DFT results

TaIr$_{3}$O$_{8}$ (R$\bar{3}$) was studied in MS0 (remark: doubtful: it includes the strain energy of another functional's geometry), where its formation energy from the elements equals -1.21 eV atom⁻¹.
ThMoB$_{4}$ (Cmmm) was studied in DFT-r2SCAN, where its θ$_{CW}$ equals 88 K.